DFT results

orthorhombic BaMn2OTe2 [Imm2, no. 44] was studied in r2SCAN+rVV10, where its bulk modulus equals 45 GPa.
orthorhombic Ba2SrBi2 [Cmc21, no. 36] was studied in r2SCAN+rVV10, where its nearest neighbours (Sr–Bi) equals 3.24 Å and its nearest neighbours (Ba–Bi) equals 3.55 Å.
Within DFT (r2SCAN), orthorhombic Ag3Ga5 [Pmm2, no. 25] is found to have a formation energy of 0.09 eV per atom.
Within hybrid DFT (HSE06), BiAs [R3m] is found to have a theoretical band gap with spin-orbit coupling of 0.00 eV.
trigonal Ti3MoAl2 [P-3m1, no. 164] was studied in DFT-PBEsol (remark: without LO-TO splitting), where its highest zone-center phonon frequency equals 375 cm⁻¹.
cubic Tl2SbCl6 [Fm-3m, no. 225] was studied in r2SCAN+rVV10, where its volume equals 27.1 Å³ per atom.
Within PET-OMat-S (machine-learned potential), tetragonal NaBaBi [P4/nmm, no. 129] is found to have an elastic constant C44 of 14.09 GPa, a Poisson's ratio (Hill average) of 0.237, a longitudinal speed of sound in a polycrystal of 2.786 km/s, a transverse speed of sound in a polycrystal of 1.635 km/s and an elastic Debye temperature of 160.2 K.
Within DFT (r2SCAN), a tetragonal Y2Tl3(3 1 0) slab [P4/m, no. 83] is found to have a surface energy of 0.79 J/m².